According to optB86b-vdW, orthorhombic F4Nb3O14Rb2W3 (space group Pmm2, orthorhombic) has a unit cell volume of 382.2 Å³, a number of formula units Z of 1 and a volume per atom of 14.70 Å³.
According to PBEsol, tetragonal Ga2IrLaPd (space group P4/nmm, tetragonal) has a unit cell volume (10 atoms) of 188.3 Å³.
According to r²SCAN+U, CaMnP4O12 (space group C2/c) has a unit cell volume of 964.1 Å³ and a number of formula units Z of 4.
According to SevenNet-l3i5 (machine-learned potential), Fe9Al2Ga (space group P-3m1) has a unit cell volume (12 atoms) of 145.9 Å³.
According to r²SCAN+rVV10, NaSr2Ge2N2 (space group P21/m) has a unit cell volume of 303.4 Å³ and a number of formula units Z of 2.
At the r²SCAN level, tetragonal BiLiZr (space group P4/nmm, tetragonal) shows a unit cell volume of 149.8 Å³ and a number of atoms in the cell of 6.
According to PET-OMat-S (machine-learned potential), trigonal CuFeSe2 (space group P3m1, trigonal) has a unit cell volume (Z = 1) of 85.44 Å³.
At the PBEsol level, trigonal ordered Cd0.75Zn0.25S0.75Te0.25 (space group P3m1, trigonal) shows a unit cell volume (8 atoms) of 203.3 Å³ and a volume per atom of 25.41 Å³.
According to r²SCAN+U+rVV10, monoclinic C2O6Sb2 (space group C2/m, monoclinic) has a unit cell volume of 292.4 Å³ and a number of formula units Z of 2.
According to PET-MAD-S 1.6+D3(BJ) (machine-learned potential), rhombohedral Br6GeZn (space group R3, rhombohedral) has a unit cell volume (hexagonal axes, 24 atoms) of 658.5 Å³ and a volume per atom of 27.44 Å³.
At the r²SCAN+D3(BJ) level, C26H8F4N4S2 (space group P21/c) shows a unit cell volume (Z = 2) of 1009 Å³.
According to r²SCANh, monoclinic Br3I3Zn2 (space group C2, monoclinic) has a unit cell volume of 602.2 Å³ and a number of formula units Z of 2.
According to r²SCAN+rVV10, MgCdSe2 (space group Pmn21) has a unit cell volume (8 atoms) of 217.4 Å³.
At the r²SCAN level, rhombohedral Nb3O6Y (space group R-3, rhombohedral) shows a unit cell volume (hexagonal axes) of 879.6 Å³ and a number of formula units Z of 6.
According to vdW-DF3-opt2, trigonal GaGeSSb (space group P3m1, trigonal) has a unit cell volume (4 atoms) of 102.3 Å³.
According to HSE06, orthorhombic Li2SSe2Sn (space group Imm2, orthorhombic) has a unit cell volume of 291.4 Å³ and a number of atoms in the cell of 12.
At the PBEsol level, zinc-blende AlP (space group F-43m) shows a unit cell volume of 163.6 Å³, a number of atoms in the cell of 8 and a volume per atom of 20.45 Å³.
According to HSEsol, monoclinic Co4FeIr7 (space group P2/m, monoclinic) has a unit cell volume (12 atoms) of 157.4 Å³.
According to PBEsol, LuAg7O12 (space group Im-3) has a unit cell volume (40 atoms) of 467.9 Å³.
According to PBEsol, CdPb4SSe4 (space group I4/m) has a unit cell volume (Z = 2) of 534.9 Å³.
According to r²SCAN, BiHgF6 (space group Fm-3m) has a unit cell volume (Z = 4) of 674.2 Å³.
At the LDA level, Ag (space group Fm-3m) shows a unit cell volume of 64.07 Å³ and a number of atoms in the cell of 4.
At the LDA level, TaNb2CN2 (space group C2) shows a unit cell volume (12 atoms) of 128.1 Å³.
According to AM05, orthorhombic Cd2SSe2Zn (space group Imm2, orthorhombic) has a unit cell volume (Z = 2) of 305.4 Å³.